DFT results

Crystal & Space group & Case & Theory & Remark & Result \\
\hline
Li4SeO5 & C2/c & CB electrons & HSE06+SOC & - & S (300 K, doping 1e+18 cm⁻³) -452 μV/K; S (300 K, doping 1e+19 cm⁻³) -258 μV/K; S (300 K, doping 1e+20 cm⁻³) -96 μV/K; S (300 K, doping 1e+21 cm⁻³) -24 μV/K \\
zinc-blende indium arsenide & - & hole-type charge carriers & HSE06+SOC & - & S (300 K, doping 1e+18 cm⁻³) 436 μV/K; S (300 K, doping 1e+19 cm⁻³) 244 μV/K; S (300 K, doping 1e+20 cm⁻³) 95 μV/K; S (300 K, doping 1e+21 cm⁻³) 38 μV/K \\
calcium gallium antimonide Ca5Ga2Sb6 & Pbam & CB electrons & r2SCAN+SOC & The undoped crystal's own electrons and holes change the coefficient by 10 μV/K or more up to 10¹⁹ per cm³ at 300 K, up to 10²⁰ at 600 K and up to 10²⁰ at 900 K, and the second set's often at heavier doping and lower temperature too. Those values hang on the gap, and on giving electrons and holes the same relaxation time. r2SCAN usually makes a gap too narrow. HSE06 gives these bands a gap of 0.30 eV & S (300 K, doping 1e+18 cm⁻³) -85 μV/K; S (300 K, doping 1e+19 cm⁻³) -224 μV/K; S (300 K, doping 1e+20 cm⁻³) -102 μV/K; S (300 K, doping 1e+21 cm⁻³) -3 μV/K \\
bismuth rhenium oxide BiRe2O6 & C2/c & CB electrons & r2SCAN+SOC & The undoped crystal's own electrons and holes change the coefficient by 10 μV/K or more up to 10²¹ per cm³ at 300 K, up to 10²¹ at 600 K and up to 10²¹ at 900 K, and the second set's often at heavier doping and lower temperature too. Those values hang on the overlap, and on giving electrons and holes the same relaxation time. r2SCAN can close a real gap. HSE06 gives these bands no gap & S (300 K, doping 1e+18 cm⁻³) -11 μV/K; S (300 K, doping 1e+19 cm⁻³) -11 μV/K; S (300 K, doping 1e+20 cm⁻³) -10 μV/K; S (300 K, doping 1e+21 cm⁻³) -3 μV/K \\
alpha-MoO3 & Pnma & holes & r2SCAN+SOC & - & S (300 K, doping 1e+18 cm⁻³) 667 μV/K; S (300 K, doping 1e+19 cm⁻³) 469 μV/K; S (300 K, doping 1e+20 cm⁻³) 273 μV/K; S (300 K, doping 1e+21 cm⁻³) 95 μV/K \\
barium aluminum telluride BaAl2Te4 & P4/nbm & CB electrons & r2SCAN+SOC & - & S (300 K, doping 1e+18 cm⁻³) -348 μV/K; S (300 K, doping 1e+19 cm⁻³) -164 μV/K; S (300 K, doping 1e+20 cm⁻³) -54 μV/K \\
Al2O3 (alumina) & C2/m & CB electrons & r2SCAN+SOC & - & S (300 K, doping 1e+18 cm⁻³) -376 μV/K; S (300 K, doping 1e+19 cm⁻³) -188 μV/K; S (300 K, doping 1e+20 cm⁻³) -56 μV/K \\
monazite-type calcium selenate & P2_1/c & hole-type charge carriers & r2SCAN+SOC & The holes are so heavy that they may hop rather than move in bands, which the calculation assumes & S (300 K, doping 1e+18 cm⁻³) 764 μV/K; S (300 K, doping 1e+19 cm⁻³) 565 μV/K; S (300 K, doping 1e+20 cm⁻³) 368 μV/K; S (300 K, doping 1e+21 cm⁻³) 174 μV/K \\
NaPb2IO6 & P21/c & electrons & HSE06+SOC & - & S (300 K, doping 1e+18 cm⁻³) -478 μV/K; S (300 K, doping 1e+19 cm⁻³) -283 μV/K; S (300 K, doping 1e+20 cm⁻³) -115 μV/K; S (300 K, doping 1e+21 cm⁻³) -42 μV/K \\
silver hafnium telluride Ag4HfTe4 & I-42m & CB electrons & r2SCAN+SOC & - & S (300 K, doping 1e+18 cm⁻³) -598 μV/K; S (300 K, doping 1e+19 cm⁻³) -400 μV/K; S (300 K, doping 1e+20 cm⁻³) -211 μV/K; S (300 K, doping 1e+21 cm⁻³) -51 μV/K \\
BaAl2(P2O7)2 & P-1 & CB electrons & HSE06+SOC & - & S (300 K, doping 1e+18 cm⁻³) -434 μV/K; S (300 K, doping 1e+19 cm⁻³) -241 μV/K; S (300 K, doping 1e+20 cm⁻³) -84 μV/K; S (300 K, doping 1e+21 cm⁻³) -14 μV/K \\
half-Heusler ZrRhBi & - & CB electrons & r2SCAN+SOC & The undoped crystal's own electrons and holes change the coefficient by 10 μV/K or more up to 10¹⁸ per cm³ at 900 K, and the second set's often at heavier doping and lower temperature too. Those values hang on the gap, and on giving electrons and holes the same relaxation time. HSE06 gives these bands a gap of 1.25 eV & S (300 K, doping 1e+18 cm⁻³) -682 μV/K; S (300 K, doping 1e+19 cm⁻³) -484 μV/K; S (300 K, doping 1e+20 cm⁻³) -287 μV/K; S (300 K, doping 1e+21 cm⁻³) -107 μV/K \\
orthorhombic silicon diphosphide & Pbam & CB electrons & HSE06+SOC & - & S (300 K, doping 1e+18 cm⁻³) -540 μV/K; S (300 K, doping 1e+19 cm⁻³) -345 μV/K; S (300 K, doping 1e+20 cm⁻³) -173 μV/K; S (300 K, doping 1e+21 cm⁻³) -60 μV/K \\
Zn3Sb4O6F6 & I-43m & CB electrons & r2SCAN+SOC & - & S (300 K, doping 1e+18 cm⁻³) -485 μV/K; S (300 K, doping 1e+19 cm⁻³) -289 μV/K; S (300 K, doping 1e+20 cm⁻³) -117 μV/K; S (300 K, doping 1e+21 cm⁻³) -29 μV/K \\
RbTl(SO4)2 & R32 & CB electrons & r2SCAN+SOC & - & S (300 K, doping 1e+18 cm⁻³) -546 μV/K; S (300 K, doping 1e+19 cm⁻³) -349 μV/K; S (300 K, doping 1e+20 cm⁻³) -166 μV/K; S (300 K, doping 1e+21 cm⁻³) -34 μV/K \\
lithium holmium oxide LiHoO2 & P2_1/c & CB electrons & r2SCAN+SOC & - & S (300 K, doping 1e+18 cm⁻³) -396 μV/K; S (300 K, doping 1e+19 cm⁻³) -206 μV/K; S (300 K, doping 1e+20 cm⁻³) -65 μV/K \\
C6H6AgClN4O4 & P-1 & electrons & r2SCAN+SOC & - & S (300 K, doping 1e+18 cm⁻³) -684 μV/K; S (300 K, doping 1e+19 cm⁻³) -485 μV/K; S (300 K, doping 1e+20 cm⁻³) -288 μV/K; S (300 K, doping 1e+21 cm⁻³) -98 μV/K \\
brannerite-type magnesium metavanadate & - & hole-type charge carriers & HSE06+SOC & - & S (300 K, doping 1e+18 cm⁻³) 714 μV/K; S (300 K, doping 1e+19 cm⁻³) 516 μV/K; S (300 K, doping 1e+20 cm⁻³) 318 μV/K; S (300 K, doping 1e+21 cm⁻³) 131 μV/K \\
magnesium cadmium zinc selenide Mg2CdZn2Se5 & Imm2 & CB electrons & HSE06+SOC & - & S (300 K, doping 1e+18 cm⁻³) -264 μV/K; S (300 K, doping 1e+19 cm⁻³) -100 μV/K; S (300 K, doping 1e+20 cm⁻³) -26 μV/K \\
LiGaAs2O7 & C2 & hole-type charge carriers & HSE06+SOC & - & S (300 K, doping 1e+18 cm⁻³) 706 μV/K; S (300 K, doping 1e+19 cm⁻³) 508 μV/K; S (300 K, doping 1e+20 cm⁻³) 313 μV/K; S (300 K, doping 1e+21 cm⁻³) 144 μV/K \\
intermetallic TmMgGa & P-62m & hole-type charge carriers & HSE & - & S (300 K, doping 1e+18 cm⁻³) -16 μV/K; S (300 K, doping 1e+19 cm⁻³) -16 μV/K; S (300 K, doping 1e+20 cm⁻³) -14 μV/K; S (300 K, doping 1e+21 cm⁻³) 17 μV/K \\
BeCdSi2As4 & I-4 & CB electrons & HSE06+SOC & - & S (300 K, doping 1e+18 cm⁻³) -526 μV/K; S (300 K, doping 1e+19 cm⁻³) -330 μV/K; S (300 K, doping 1e+20 cm⁻³) -150 μV/K; S (300 K, doping 1e+21 cm⁻³) -50 μV/K \\
stannite Cu2CdGeTe4 & - & CB electrons & HSE06+SOC & - & S (300 K, doping 1e+18 cm⁻³) -372 μV/K; S (300 K, doping 1e+19 cm⁻³) -188 μV/K; S (300 K, doping 1e+20 cm⁻³) -58 μV/K \\
CaNbO4 & P-1 & holes & HSE06+SOC & The holes are so heavy that they may hop rather than move in bands, which the calculation assumes & S (300 K, doping 1e+18 cm⁻³) 768 μV/K; S (300 K, doping 1e+19 cm⁻³) 570 μV/K; S (300 K, doping 1e+20 cm⁻³) 371 μV/K; S (300 K, doping 1e+21 cm⁻³) 171 μV/K \\